Calculated properties

DFT (r2SCAN) run on tetragonal Mg2RhPd in P4/mmm finished: plasma frequency = 5.56 eV, rms electron group velocity at EF = 8.37 ×10⁵ m/s, ρ·λ = 14.4 ×10⁻¹⁶ Ω m², minimum plasma frequency = 5.50 eV, Drude plasma energy (maximum over directions) = 5.58 eV, ρλ product along the best axis = 14.3 ×10⁻¹⁶ Ω m²
r2SCAN+rVV10 run on orthorhombic BaMgSnAs2 in Cmc21 finished: magnitude of the Mg quadrupole coupling constant = 2.06 MHz, highest Mg NQR frequency = 0.610 MHz, EFG tensor eigenvalue Vzz for Sn = -15.5 ×10²¹ V/m², η of the EFG at Sn = 0.26
hybrid DFT (HSE06) run on CdBe3S4 in R3m finished: calculated minimum direct band gap = 3.07 eV, calculated band gap in the presence of spin-orbit coupling = 2.88 eV, density ρ = 3.32 g/cm3, energy relative to competing phases = 123 meV/atom
DFT (r2SCAN) run on α-WB in I41/amd, (001) surface, ending in B over W finished: directionally averaged tensile surface stress = 5.1 N/m
DFT (r2SCAN) run on hexagonal Ti6SiTe2 in P-62m finished: size of the spin moment per titanium atom with spin-orbit interaction included = 0.31 Bohr magnetons, net spin magnetic moment including spin–orbit interaction = 2.48 μB per formula unit
DFT (r2SCAN) run on Hf3Ni4Sb2As2 in I-42m finished: E_hull = 49 meV/atom, cohesive energy = 5.09 eV/atom, density ρ = 9.51 g/cm3, heat of formation with spin-orbit effects included = -0.681 eV/atom
r2SCAN+rVV10 run on trigonal RbCrTe2 in P-3m1 finished: mh (∥ ab) = 0.56 m₀
DFT (r2SCAN) run on tetragonal Ca2SnO4 in P42/ncm finished: electron occupation of the 5s subshell per tin atom = 0.6, normalized first moment of the occupied Sn 5s projected density of states about the VBM = -6.30 eV, electron occupation of the 5p subshell per tin atom = 0.9, normalized first moment of the occupied Sn 5p projected density of states about the VBM = -3.37 eV, electron occupation of the 2p subshell per oxygen atom = 5.2, normalized first moment of the occupied O 2p projected density of states about the VBM = -1.45 eV
HSE06 + SOC run on Ba4Bi2O in P21/m finished: Seebeck coefficient at zero doping and T = 300 K = -437 μV K⁻¹, Seebeck coefficient at zero doping and T = 600 K = -259 μV K⁻¹, Seebeck coefficient at zero doping and T = 900 K = -178 μV K⁻¹
DFT (r2SCAN) run on rhombohedral Mg3VRh4 in R-3m finished: calculated energy band gap = 0.00 eV
hybrid DFT (HSE06) run on LuSbS in I4/mmm (remark: without LO-TO splitting) finished: highest optical phonon frequency at Γ = 283 cm⁻¹
r2SCAN+rVV10 run on orthorhombic Rb2SrCl4 in Pbam finished: mean Rb Bader volume = 27.5 Å³, mean Sr Bader volume = 19.1 Å³, mean Cl Bader volume = 36.9 Å³
DFT (r2SCAN) run on cubic TiAgAuZn in F-43m finished: g(EF) = 0.46 per eV per atom
DFT (r2SCAN) run on cubic CrMnCoSi in F-43m finished: magnetic moment per atom = 0.50 μB/atom
r2SCAN+D3 run on orthorhombic (NO)(BF4) in P212121 finished: magnetic moment per atom = 0.00 μB/atom
DFT (PBEsol) run on Si4GeSn3 in Cmm2, +4.5% biaxial strain in the (001) plane, other dimensions held (remark: without LO-TO splitting) finished: highest optical phonon frequency at Γ = 368 cm⁻¹
r2SCAN+rVV10 run on MoB2S4 in R3m finished: magnetic moment per atom = 0.00 μB/atom
DFT (r2SCAN) run on tetragonal Ti2RuZn in P4/mmm finished: dNN(Ti–Ru) = 2.68 Å, dNN(Ti–Zn) = 2.68 Å
DFT (r2SCAN) run on rhombohedral CeAm4N5 in R-3m finished: heat of formation = -1.39 eV/atom
DFT (PBEsol) run on trigonal GaPbO3 in P-31m, fixed AlPbO3 cell finished: lowest Γ-point phonon frequency excluding acoustic modes (imaginary reported as negative) = 53.79 cm⁻¹
HISS run on hexagonal LaRh6Si3Sb in P-6m2, neutral vacant Rh site (4-fold site), 33 atoms per supercell finished: near-Fermi-level density of states (DOS, window half-width ≈ 0.4 eV) = 0.288 states/eV per atom
DFT (r2SCAN) run on cubic TaH2 in Fm-3m, (110) surface plane, TaH2-terminated, with TaH2 beneath finished: work function Φ = 3.96 eV
r2SCAN+rVV10 run on cubic Th (100)/tetragonal PrOBr (001) interface finished: d_min (film–substrate) = 3.07 Å, interface dipole Δ = -0.01 eV
DFT (r2SCAN) run on hexagonal Sr2Mg6Al3 in P-62m finished: Im ε_inter at ħω = 0.5 eV = 111, Im ε_inter at ħω = 0.75 eV = 56, Im ε_inter at ħω = 1 eV = 29, Im ε_inter at ħω = 1.25 eV = 28, Im ε_inter at ħω = 1.5 eV = 19, Im ε_inter at ħω = 2 eV = 14
r2SCAN+U run on CaCoP2O7 in P-1 finished: dE_g/dP = -7.4 meV/GPa, calculated slope of Eg versus the natural logarithm of volume = 0.54 eV, calculated hydrostatic deformation potential of the lowest direct gap (dE/d ln V) = 0.43 eV, slope of ln(magnetic moment) vs. ln(volume) = 0.00, bulk modulus −V(∂P/∂V) = 72.2 GPa
DFT (r2SCAN) run on hexagonal LuCuAl in P-62m finished: Im ε_inter at ħω = 3 eV = 14, Im ε_inter at ħω = 5 eV = 6.4
hybrid DFT (HSE06) run on PuTl3 in Pm-3m finished: mean atomic volume = 27.1 Å3/atom
DFT (r2SCAN) run on Ti2VC3 in Immm finished: EFG tensor eigenvalue Vzz for Ti = -0.61 ×10²¹ V/m², η of the EFG at Ti = 0.82, magnitude of the Ti quadrupole coupling constant = 3.65 MHz, highest Ti NQR frequency = 0.725 MHz, EFG tensor eigenvalue Vzz for V = -1.17 ×10²¹ V/m², η of the EFG at V = 0.29
DFT (r2SCAN) run on ScRhAgAu in Pmmm finished: abs. cross section per particle volume (small sphere in water, 400–700 nm) = 9.9 μm²/μm³, abs. cross section per particle volume (small sphere in water, 700–1350 nm) = 2.2 μm²/μm³
DFT (r2SCAN) run on orthorhombic ZrAuAl in Pnma finished: EFG tensor eigenvalue Vzz for Zr = -5.57 ×10²¹ V/m², η of the EFG at Zr = 0.08, magnitude of the Zr quadrupole coupling constant = 23.7 MHz, highest Zr NQR frequency = 7.10 MHz, EFG tensor eigenvalue Vzz for Al = 1.88 ×10²¹ V/m², η of the EFG at Al = 0.06
DFT (r2SCAN) run on tetragonal Mn2Ni2IrPtAl2 in P-4m2 finished: real part of the relative permittivity at 633 nm = -0.53, optical dielectric constant (imaginary part, 633 nm) = 15
r2SCAN+rVV10 run on AgScTe2 in P-3m1 finished: phonon free energy Fph(50 K) = 19 meV/atom, phonon free energy Fph(100 K) = 11 meV/atom, phonon free energy Fph(200 K) = -18 meV/atom, phonon free energy Fph(298 K) = -59 meV/atom, phonon free energy Fph(600 K) = -228 meV/atom, phonon free energy Fph(1000 K) = -513 meV/atom